First-principles data

With PBE, we obtain for wurtzite InP [P63mc] a volume of the conventional unit cell of 105.7 Å³ and a number of formula units Z of 2.

Calculations on KPb₂Cl₅ [P2₁/c, #14] with LAK yield a volume of the conventional unit cell (32 atoms) of 911.0 Å³.